Fm-3m Al(110)/I4/mmm Bi2O2Se(103) interface by r2SCAN+rVV10 -> shortest film–substrate distance 1.82 angstrom
Cs2Pb2Po(CO3)F2 [P3m1, no. 156] by HSE06 -> calculated band gap Eg 1.6 eV
SrRuF6 [P-1, no. 2] by r2SCAN -> stiffness coefficient c45 5.1 GPa, stiffness coefficient c46 7.6 GPa, stiffness coefficient c56 6.2 GPa
C6H6AgNO2 [P21/c] by r2SCAN+rVV10 -> me* 8.10 m₀
C14H11O4Rb [C2/c, no. 15] by r2SCAN+rVV10 -> E above hull 145 meV per atom, cohesion energy 5.25 eV atom⁻¹, crystal density 1.76 g/cm3
strontium gallium tantalate [I4/m, no. 87] by r2SCAN -> max. principal κL (300 K, BTE, r2SCAN) 5.02 W/(m K)
(101)-oriented Ag2Ge2Sb2Se5S surface [P2_1, no. 4] by r2SCAN -> surface ionisation energy 5.6 eV
Rb3YAc2Te6 [C2/m, no. 12] by r2SCAN+rVV10 -> E above hull 11 meV per atom, cohesion energy 4.18 eV atom⁻¹, crystal density 5.29 g/cm3, ΔHf (incl. SOC) -1.711 eV atom⁻¹
SrMg4AgIn2 [R-3m, no. 166] by r2SCAN -> optical reflectivity R at 450 nm 77 %, optical reflectivity R at 550 nm 74 %, optical reflectivity R at 633 nm 70 %, optical reflectivity R at 650 nm 70 %
Ni5Pt7 [C2/m, no. 12] by r2SCAN -> logarithmic derivative of the magnetic moment with respect to volume 0.59, bulk modulus under hydrostatic loading 221 GPa
zirconium disulfide [R-3m, no. 166], free-standing 2D crystal, 4-layer slab by r2SCAN+D3(BJ) -> cleaving energy 0.3 J/m2
Zn4Te3Se [P-43m], holes by HSE06 + spin-orbit coupling -> thermopower at 900 K for a doping level of 1e+18 cm⁻³ 616 μV K⁻¹, thermopower at 900 K for a doping level of 1e+19 cm⁻³ 418 μV K⁻¹, thermopower at 900 K for a doping level of 1e+20 cm⁻³ 229 μV K⁻¹, thermopower at 900 K for a doping level of 1e+21 cm⁻³ 91 μV K⁻¹
CsLiZrS3 [Cmcm, no. 63] by r2SCAN -> V/N 25 Å³ per atom
Y3PtAl3Sn2 [P-62m, no. 189] by r2SCAN -> mean Y Bader volume 16.5 Å³, mean Pt Bader volume 36.3 Å³, mean Al Bader volume 13.5 Å³, mean Sn Bader volume 35.5 Å³
RbYPo2 [R-3m, no. 166] by r2SCAN+rVV10 -> me* in the ab plane 0.43 m₀, electron effective mass along the c axis 0.77 m₀
F-43m InSb(111)A/P6_3/mmc MoS2(0001) interface by r2SCAN+rVV10 -> W_sep 0.33 J/m2, shortest film–substrate distance 3.20 angstrom
LaCoN3 [P-1, no. 2] by r2SCAN -> hole effective mass at 6 degrees from the crystallographic a direction 7.9 m₀, mh* (8° from b*) 11 m₀
CdBeSe2 [Pna21], N on Se's site, site 4a at 0.05 0.6 0.66 by r2SCAN with HSE06 band edges -> charge-state transition level (1−/1+) referenced to the VBM 0.20 eV, charge-state transition level (1−/1+) under the CBM 2.62 eV
Sc3Ni2Os4 [Cmcm, no. 63] by r2SCAN -> shear modulus 67 GPa, elastic modulus 183 GPa
Sc2IrGa [Fm-3m, no. 225] by r2SCAN -> ε2 at 0.5 eV excluding the intraband (Drude) term 32, ε2 at 0.75 eV excluding the intraband (Drude) term 39, ε2 at 1 eV excluding the intraband (Drude) term 40, ε2 at 1.25 eV excluding the intraband (Drude) term 27, ε2 at 1.5 eV excluding the intraband (Drude) term 16, ε2 at 2 eV excluding the intraband (Drude) term 7.5
NaF, F migration by the vacancy mechanism, rock-salt, charge +1 by CCSD(T) embedded in RPA+ -> E_mig for a single NN jump of 3.25 Å 0.86 eV
amorphous Al2O3-Ta2O5-SiO2 (molar ratio 52.3:31.2:16.5) by r2SCAN (remark: a learned potential made the glass) -> static relative permittivity εr 9.485
Nb3AuN [Pm-3m] by HSE06 -> mean density of states in a window of roughly ±0.2 eV centred on EF 0.667 states/eV per atom
ScIn5 [Cmmm, no. 65] by r2SCAN -> calculated band gap Eg 0.0 eV